Computed values

Q: What does r2SCAN+rVV10 give for RbNi(SeH)Se [Fmm2]?
A: The unit-cell volume (40 atoms) is 864.0 Å³.

Task: estimate the PBEsol result for NbW [Amm2].
Answer: volume of the unit cell 197.6 Å³ and number of formula units Z 6

Task: estimate the PET-OMAD-S (machine-learned potential) result for rock salt calcium sulphide [Fm-3m].
Answer: cell volume V 178.7 Å³ and number of formula units Z 4

Q: What does r2SCAN give for NdNiRuGe2 [P4/nmm]?
A: The unit cell volume is 172.6 Å³ and the number of atoms in the cell is 10.

Q: What does r2SCAN give for Sc3Co2Zn [P4/mmm]?
A: The unit cell volume is 99.66 Å³, the number of atoms in the cell is 6 and the volume per atom is 16.61 Å³.

Q: What does r2SCAN give for Ta2CP [P6_3/mmc]?
A: The volume of the unit cell (Z = 2) is 108.1 Å³.

Task: estimate the r2SCAN+rVV10 result for MoMnIrGe [Imm2] (remark: doubtful).
Answer: unit cell volume 111.3 Å³ and number of formula units Z 2

Q: What does PET-OMat-S (machine-learned potential) give for SrAuP [P6_3/mmc]?
A: The unit-cell volume is 141.7 Å³ and the number of atoms in the cell is 6.

Task: estimate the vdW-DF2 result for Cd2Si [Fm-3m].
Answer: unit cell volume 311.8 Å³, number of formula units Z 4 and volume per atom 25.98 Å³

Q: What does r2SCAN give for CaCuPtSi2 [I-4m2]?
A: The cell volume (Z = 2) is 167.3 Å³ and the volume per atom is 16.73 Å³.

Task: estimate the r2SCAN result for Cu11S8 [R3m].
Answer: unit cell volume (hexagonal axes, 57 atoms) 909.1 Å³

Q: What does r2SCAN give for L12 TiIr3?
A: The conventional cell volume (Z = 1) is 57.12 Å³.

Q: What does PET-OMat-S (machine-learned potential) give for PbZn3SeTe3 [Amm2]?
A: The volume of the conventional unit cell (Z = 2) is 506.2 Å³.

Q: What does r2SCAN give for Na2TlInBr4 [P2/m]?
A: The conventional cell volume is 250.8 Å³ and the number of atoms in the cell is 8.

Q: What does HSE06 give for Cu2MgSiTe4 [I-4]?
A: The unit cell volume (Z = 2) is 449.7 Å³ and the volume per atom is 28.11 Å³.

Q: What does PBEsol give for GaAl2B2N5 [Imm2]?
A: The cell volume is 172.2 Å³ and the number of formula units Z is 2.

Task: estimate the r2SCAN result for MgCd3(SeO3)4 [P-1].
Answer: unit cell volume 589.2 Å³ and number of atoms in the cell 40

Q: What does rev-vdW-DF2 give for ScGa2Sb3As6 [P3m1]?
A: The unit cell volume is 347.5 Å³ and the number of formula units Z is 1.

Q: What does LDA give for B6AsSb5 [P3m1]?
A: The cell volume V (Z = 1) is 203.2 Å³.

Q: What does r2SCAN give for LiGe [Cmcm]?
A: The unit-cell volume is 146.2 Å³, the number of formula units Z is 4 and the volume per atom is 18.27 Å³.

Task: estimate the PET-OMAD-S+D3(BJ) (machine-learned potential) result for digallium pentatelluride [I4/m].
Answer: cell volume 389.6 Å³ and number of formula units Z 2

Task: estimate the PET-OMat-S (machine-learned potential) result for W2SiGe3 [Amm2].
Answer: cell volume 179.8 Å³, number of atoms in the cell 12 and volume per atom 14.98 Å³

Task: estimate the r2SCAN+D4 result for Cs2US4 [I4/mmm].
Answer: volume of the unit cell (14 atoms) 467.3 Å³

Q: What does WC give for Ti2MoAl [P4/mmm]?
A: The unit cell volume is 63.35 Å³, the number of formula units Z is 1 and the volume per atom is 15.84 Å³.